Calculated properties

r2SCAN shifted to the HSE06 gap predicts that orthorhombic BaCdO4Sr2 (space group Cmcm) has a refractive index at 589 nm for light polarized along a of 1.97, a refractive index nb at 589 nm of 1.98 and an index of refraction along c at a wavelength of 589 nm of 1.94.

r2SCAN+rVV10 gives orthorhombic IO2Ta (space group Cmcm) (temp. 600 K) a 100 × F_cubic/F_harmonic at classical thermal displacements of 20, a percent 4-phonon contribution to τ⁻¹ of heat-carrying phonons of 18 and a wave-like tunneling share of κL in percent of 5.

r2SCAN gives monoclinic Co2Gd3Ge4 (space group C2/m) a Gd 5d partial density of states at the Fermi level per eV per Gd atom of 0.41, a Gd 4f partial density of states at the Fermi level per eV per Gd atom of 0.026, a Co 3d partial density of states at the Fermi level per eV per Co atom of 0.61, a Ge 4s partial density of states at the Fermi level per eV per Ge atom of 0.019 and a Ge 4p partial density of states at the Fermi level per eV per Ge atom of 0.17.

r2SCAN+rVV10 gives Mg2LaTaO6 (space group R-3) (remark: doubtful) a conduction-band effective mass of 1.20 m_e.

r2SCAN predicts that Cs2Cu3AcF12 (space group R-3m) has a Cu magnetic moment of 0.95 μB.

PET-MAD-S 1.6 (machine-learned potential) gives trigonal AsB4N3 (space group P3m1) ((0001)-plane biaxial strain: +2.4%, cell clamped out of plane) a ΔE vs. the undeformed cell of 13.35 meV/atom and a mean in-plane normal stress in the tension-positive convention of 11.58 GPa.

r2SCAN predicts that tetragonal Ca2GeIr4Si3 (space group P-4m2) has a C_abs/V of a small sphere in water (400–700 nm) of 20 μm²/μm³ and a C_abs/V of a small sphere in water (700–1350 nm) of 5.7 μm²/μm³.

As measured, GaAsO4 (hexagonal, P3121) has a density of 4.2 g/cm³. r2SCAN gives orthorhombic gallium arsenate (GaAsO4) (space group C222_1) an energy above the convex hull of 13 meV/atom, an E_coh of 4.48 eV per atom and a D_calc of 3.90 g/cm3.

r2SCAN predicts that Cd3MnTe4 (space group R3m) has a magnetic moment of 0.6 μB/atom.

HSE06 predicts that a 4M-yttrium fluoroselenide(100) slab (top layer F, then Y, from the bulk band edges) has a surface electron affinity (EA) of 3.1 eV.

r2SCAN with HSE06 band edges gives a nitrogen-on-gallium antisite in CuAu-ordered Ga0.5Al0.5N an emission FWHM at 300 K for hole capture in charge state 0 of 0.65 eV.

r2SCAN gives monoclinic PtSi2Ti2 (space group C2/m) a D(EF) with spin-orbit interaction of 0.58 per eV per atom and a cohesive energy per atom with spin-orbit coupling (SOC) of 5.62 eV per atom.

HSE06 gives cubic BiF6Tl (space group Fm-3m) (uniaxial strain ∥ [001]: -1.2%) a D_calc of 5.130 g/cm3, a mean nearest-neighbor separation of 2.164 angstrom, a shortest F nearest-neighbour distance of 2.136 angstrom, a maximum first-shell F–neighbour separation r_max of 2.253 angstrom and a mean lateral strain ε_lat of 0.154 %.

HSE06 predicts that an orthorhombic Se3TaTl(001) slab (space group Pnma) (thickness t = 22.1 Å) has a surface electron affinity (EA) of 4.6 eV.

r2SCAN+rVV10 predicts that monoclinic LaTe6Y3 (space group P2_1/m) has a volume per atom of 33 Å³ per atom.

r2SCAN+U+rVV10 predicts that monoclinic Br8Fe2LiRb (space group C2/m) has a per-atom electron population of the occupied Rb(4p) states of 6.0, a normalized first moment of the occupied Rb 4p projected density of states about the VBM of -9.39 eV, a per-atom electron population of the occupied Fe(3d) states of 5.9, a normalized first moment of the occupied Fe 3d projected density of states about the VBM of -5.51 eV, a per-atom electron population of the occupied Br(4p) states of 5.5 and a normalized first moment of the occupied Br 4p projected density of states about the VBM of -1.46 eV.

HSE06 gives the (010) surface plane of triclinic lithium sodium carbonate (NaLiCO3) (space group P1) (top layer Li, then Li and O, from the bulk band edges) a surface electron affinity (EA) of -0.3 eV.

r2SCAN+U gives double perovskite CeCl6Cs2Na a normalized first moment of the occupied Cl 3p projected density of states about the VBM of -3.08 eV.

optB86b-vdW predicts that tetragonal AgAl2Pt2Ru (space group P-4m2) has an E_form of -0.2 eV per atom.

r2SCAN+U gives MnTaWO6 (space group P42nm) (at 300 K) an upper cut-off frequency enclosing 50% of the integrated spectral thermal conductivity κ(ω) for 100 nm grains of 86 1/cm and an upper cut-off frequency enclosing 90% of the integrated spectral thermal conductivity κ(ω) for 100 nm grains of 257 1/cm.

HSE06 gives a cubic H6Na2Pd(111) slab (space group Fm-3m) (thickness t = 8.3 Å) a valence band maximum below the vacuum level of 6.4 eV.

r2SCAN with HSE06 band edges gives nitrogen replacing selenium in orthorhombic BiCuPdSe3 (space group P2_12_12_1) (Wyckoff position 4a at (0.23, 0.63, 0.91), chemical potentials most favourable to the defect) an E_f(q = +1, EF = E_VBM) of 4.06 eV, an E_f(q = 0, EF = E_VBM) of 3.85 eV and an E_f(q = -1, EF = E_VBM) of 3.87 eV.

HSE06 + SOC gives BaIrIn4 (space group Pmma) a ratio of a-axis electrical conductivity to relaxation time at 300 K without doping of 160 ×10¹⁸ per Ω m s, a ratio of a-axis electrical conductivity to relaxation time at 600 K without doping of 160 ×10¹⁸ per Ω m s, a ratio of a-axis electrical conductivity to relaxation time at 900 K without doping of 160 ×10¹⁸ per Ω m s, an intrinsic σ/τ along b at 300 K of 330 ×10¹⁸ per Ω m s, an intrinsic σ/τ along b at 600 K of 330 ×10¹⁸ per Ω m s and an intrinsic σ/τ along b at 900 K of 330 ×10¹⁸ per Ω m s.

r2SCAN+U+rVV10 gives orthorhombic titanium(III) oxychloride (TiOCl) (space group Pmmn) an E_exf of 14.2 meV/Å², a layer exfoliation energy (ΔE_exf) of 31 meV/atom, a monolayer ionization energy of 6.15 eV and a 1L electron affinity of 4.74 eV.

r2SCAN+rVV10 predicts that a monoclinic C14H14Cl2N4Pb(102) slab (space group P2/c) (top layer H, then H and CH2Cl, from the bulk band edges) has a valence band maximum below the vacuum level of 5.6 eV.

r2SCAN+rVV10 predicts that Tl3Bi2PuSe6 (space group C2/m) has an energy above the convex hull of 2 meV/atom, an E_coh of 3.47 eV per atom, a D_calc of 8.15 g/cm3 and an E_form (SOC) of -0.709 eV per atom.

r2SCAN+U predicts that monoclinic F6RaV (space group C2/m) has a per-atom electron population of the occupied V(3d) states of 2.7, a normalized first moment of the occupied V 3d projected density of states about the VBM of -4.19 eV, a per-atom electron population of the occupied F(2p) states of 5.6 and a normalized first moment of the occupied F 2p projected density of states about the VBM of -4.06 eV.

HSE06 predicts that monoclinic F2O23Si10Zn4 (space group C2) has a theoretical smallest direct gap of 5.88 eV.

r2SCAN+rVV10 gives GaSe2 (space group P1) a theoretical smallest direct gap of 1.11 eV.

r2SCAN with HSE06's shift predicts that amorphous In-Al-Ga-O (cation ratio In:Al:Ga = 45:28:27) (remark: a learned potential made the glass) has a refractive index at 633 nm of 1.917.

r2SCAN predicts that monoclinic Bi3InMo2O12 (space group C2/c) has a C11 of 160 GPa, a C12 of 42.7 GPa, a C13 of 42.3 GPa, a C22 of 97.1 GPa, a C23 of 35.5 GPa and a C33 of 126 GPa.

r2SCAN predicts that rhombohedral Ga2Mg2Pt3 (space group R-3m) has a mean atoms-in-molecules (AIM) charge on Mg of 1.59 e, a mean atoms-in-molecules (AIM) charge on Pt of -1.51 e and a mean atoms-in-molecules (AIM) charge on Ga of 0.67 e.